1. HfCrSi [P4/nmm, no. 129]: r2SCAN volume 16.0 Å³ per atom
2. LiYO₂ [Pnma, no. 62]: r2SCAN energy of formation -3.17 eV per atom
3. Pu2H4Se [R-3m]: r2SCAN hole mass (in the ab plane) 6.0 m_e, hole mass (along c) 14 m_e
4. WTi2Se6 [P-31m]: TM net moment 0.20 μB per atom
5. CsBiS₂ [R3m, no. 160]: r2SCAN elastic constant C13 24.77 GPa, elastic constant C33 77.20 GPa, elastic constant C44 20.70 GPa, Poisson's ratio (Hill average) 0.275, longitudinal speed of sound in a polycrystal 3.533 km/s, transverse speed of sound in a polycrystal 1.968 km/s
6. LiSc₂NbO₆ [R3, no. 146], +3% biaxial strain in the (0001) plane: HSE06 lattice constant a 5.429 Å, lattice constant c 14.17 Å, density 3.934 g/cm³, mean distance to the nearest neighbour 2.014 Å, shortest distance from O to its first shell of neighbours 1.915 Å, longest distance from O to its first shell of neighbours 2.243 Å
7. TiTaO₄ [I4₁md, no. 109], at 300 K: r2SCAN+U frequency below which heat is carried (50%) 68 cm-1, frequency below which heat is carried (90%) 217 cm-1
8. Nb₂Rh₂In [P4/mbm, no. 127]: r2SCAN bulk modulus 193 GPa